Computed values

DFT-HSE06 run on KTl3V2Cl9 (C2/m) finished: largest absolute integrated magnetization in any V atomic sphere = 2.08 μB
DFT-HSE06 run on MgMn₄O₈ (C2/m) finished: largest absolute integrated magnetization in any Mn atomic sphere = 3.34 μB
DFT-HSE06 run on RbTlMoBr₆ (P3̄1c) finished: largest absolute integrated magnetization in any Mo atomic sphere = 2.10 μB, largest absolute integrated magnetization in any Tl atomic sphere = 0.21 μB
DFT-HSE06 run on Cs4MnSb2Br12 (R-3m) finished: largest absolute integrated magnetization in any Mn atomic sphere = 4.51 μB
DFT-HSE06 run on CaAgZn2F8 (I-4m2) finished: largest absolute integrated magnetization in any Ag atomic sphere = 0.68 μB
DFT-HSE06 run on Ag₂PbInF₈ (P1̄) finished: largest absolute integrated magnetization in any Ag atomic sphere = 0.34 μB
DFT-HSE06 run on CuSeO4·5H2O (P-1) finished: largest absolute integrated magnetization in any Cu atomic sphere = 0.81 μB
DFT-HSE06 run on Zn2Fe(PO4)2 (P-1) finished: largest absolute integrated magnetization in any Fe atomic sphere = 3.54 μB